TmRh₃C (Pm3̄m); r2SCAN with spin–orbit coupling (remark: The undoped crystal's own electrons and holes change the coefficient by 10 μV/K or more up to 10²⁰ per cm³ at 300 K, up to 10²¹ at 600 K and up to 10²¹ at 900 K, and the second set's often at heavier doping and lower temperature too. Those values, of which some even have their sign reversed, hang on the overlap, and on giving electrons and holes the same relaxation time. r2SCAN can close a real gap. In the DFT code and without spin-orbit coupling, HSE06 gives these bands no gap); 300 K thermoelectric power (TEP) without doping: -11 μV K⁻¹; 600 K thermoelectric power (TEP) without doping: -8 μV K⁻¹; 900 K thermoelectric power (TEP) without doping: 1 μV K⁻¹
Ag₃VSe₃S (R3m); r2SCAN with spin–orbit coupling (remark: The undoped crystal's own electrons and holes change the coefficient by 10 μV/K or more up to 10¹⁸ per cm³ at 600 K and up to 10¹⁹ at 900 K, and the second set's often at heavier doping and lower temperature too. Those values hang on the gap, and on giving electrons and holes the same relaxation time. r2SCAN usually makes a gap too narrow. HSE06 gives these bands a gap of 1.53 eV); 600 K thermoelectric power (TEP) without doping: 538 μV K⁻¹; 900 K thermoelectric power (TEP) without doping: 400 μV K⁻¹